ZrCrAl$_5$ intermetallic (space group No. 123) was studied in DFT-r2SCAN, where its real part of the dielectric function at 633 nm equals 3.1 and its ε$_2$ at 633 nm equals 17.
the cobalt nickel antimonide CoNiSb (space group No. 129) was studied in DFT-r2SCAN, where its Co spin moment magnitude (with SOC) equals 1.82 μB.